First-principles data

CaCu5-type SrPt$_5$ by PET-OMat-S (machine-learned potential) -> unit-cell volume 114.7 Å³, number of atoms in the cell 6
TaNb2WC4 (R3m) by PBEsol -> unit-cell volume (hexagonal axes, 24 atoms) 258.9 Å³, volume per atom 10.79 Å³
strontium palladium germanide Sr$_2$Pd$_3$Ge (R$\bar{3}$m) by MACE-MPA-0 (machine-learned potential) -> unit-cell volume (hexagonal axes, 18 atoms) 370.8 Å³
Sc3GaC (Pm-3m) by r2SCAN -> unit-cell volume (Z = 1) 89.10 Å³, volume per atom 17.82 Å³
Cd$_2$SeTe (P3m1) by PBE -> unit-cell volume 132.0 Å³, number of formula units Z 1
Zr5Zn (P4/mmm) by MS-PBEl -> unit-cell volume 130.5 Å³, number of atoms in the cell 6
indium copper titanium chloride InCuTiCl$_6$ (P312) by PBEsol -> unit-cell volume 224.0 Å³, number of atoms in the cell 9, volume per atom 24.89 Å³
Pb$_4$CGe$_3$ (P3m1) by r2SCAN+rVV10 -> unit-cell volume 217.9 Å³, number of atoms in the cell 8, volume per atom 27.23 Å³
WMn2Ni9 (P4/mmm) by r2SCAN -> unit-cell volume (12 atoms) 136.6 Å³, volume per atom 11.38 Å³
intermetallic CaMg$_4$Zn (P$\bar{6}$m2) by revTPSS -> unit-cell volume (6 atoms) 144.8 Å³, volume per atom 24.13 Å³
Ag$_2$SiTe$_3$ (Cm) by PBEsol -> unit-cell volume 353.6 Å³, number of formula units Z 2
potassium vanadium tungsten oxide K$_2$VW$_5$O$_{18}$ (Cmmm) by PBE+U -> unit-cell volume (52 atoms) 747.2 Å³
yttrium indium zirconium telluride Y$_3$In$_3$ZrTe$_8$ (R$\bar{3}$m) by PBEsol -> unit-cell volume (hexagonal axes) 1474 Å³, number of atoms in the cell 45
AgCuPO4 (C2/m) by r2SCAN+rVV10 -> unit-cell volume (Z = 4) 336.0 Å³
Pb$_3$S$_2$I$_2$ (C2/m) by r2SCAN+SOC -> unit-cell volume 501.0 Å³, number of formula units Z 2, volume per atom 35.79 Å³
sodium ytterbium tantalum phosphide Na$_5$YbTaP$_4$ (Cc) by r2SCAN -> unit-cell volume (44 atoms) 1044 Å³, volume per atom 23.72 Å³
Fe3Ag (Pm-3m) by r2SCAN -> unit-cell volume (Z = 1) 53.94 Å³
rubidium nitride RbN (Pmmm) by r2SCAN -> unit-cell volume 134.8 Å³, number of atoms in the cell 4, volume per atom 33.70 Å³
tin cadmium oxide SnCdO$_2$ (P4mm) by r2SCAN+D3(BJ) -> unit-cell volume (Z = 1) 66.76 Å³, volume per atom 16.69 Å³
Ti4CN3 (Cmmm) by PBE -> unit-cell volume (16 atoms) 155.7 Å³
Sc$_2$ZnSbI (R$\bar{3}$m) by r2SCAN -> unit-cell volume (hexagonal axes) 790.2 Å³, number of formula units Z 6
LaInSiGe (P3m1) by MACE-MPA-0 (machine-learned potential) -> unit-cell volume (8 atoms) 196.1 Å³
EuMg2Sb2 (P-3m1) by r2SCAN+rVV10 -> unit-cell volume (Z = 1) 145.3 Å³
rubidium selenide RbSe (P$\bar{6}$2m) by HSE06 -> unit-cell volume 479.2 Å³, number of atoms in the cell 12
Ti$_2$VB$_3$H$_3$ (P$\bar{3}$m1) by PBE -> unit-cell volume 136.8 Å³, number of formula units Z 2
zirconium zinc nitride Zr$_4$Zn$_2$N (Fd$\bar{3}$m) by r2SCAN -> unit-cell volume (112 atoms) 1926 Å³
ruthenium niobium oxide RuNbO$_4$ (Cmmm) by MACE-MPA-0 (machine-learned potential) -> unit-cell volume (Z = 2) 140.0 Å³, volume per atom 11.67 Å³
strontium zirconium aluminum oxide Sr$_2$ZrAlO$_6$ (Fm$\bar{3}$m) by LDA -> unit-cell volume (40 atoms) 479.8 Å³
ordered In$_{0.5}$Al$_{0.5}$P$_{0.25}$Sb$_{0.5}$As$_{0.25}$ (C2) by PBEsol -> unit-cell volume (16 atoms) 441.1 Å³
sodium rubidium selenide NaRbSe (P4/nmm) by r2SCAN -> unit-cell volume 204.0 Å³, number of atoms in the cell 6
MoPt5 (P-62m) by EAM (force field) -> unit-cell volume 92.15 Å³, number of formula units Z 1
hafnium oxide HfO$_2$ (P4$_2$/nmc) by LAK -> unit-cell volume 67.44 Å³, number of formula units Z 2, volume per atom 11.24 Å³